Computed values

Formula & Space group & Method & Result \\
\hline
fluorite-type PtSn2 & - & SCAN & unit cell volume 263.6 Å³; number of atoms in the cell 12 \\
orthorhombic CaNiAu & #74 & PET-OMat-S (machine-learned potential) & cell volume V 220.5 Å³; number of atoms in the cell 12; volume per atom 18.37 Å³ \\
monoclinic Cs3HoEr2Te6 & #12 & r²SCAN+rVV10 & unit-cell volume 915.8 Å³; number of atoms in the cell 24 \\
monoclinic LaPdPtGe2 & #5 & r2SCAN meta-GGA & unit cell volume (Z = 6) 590.9 Å³ \\